Calculated properties

CaZrO3 (space group R-3c) / MACE-MPA-0+D3(BJ) (machine-learned potential) / elastic modulus C11 265.4 GPa / elastic modulus C12 167.4 GPa / elastic modulus C13 95.35 GPa / elastic modulus C33 206.8 GPa / elastic modulus C44 -139.9 GPa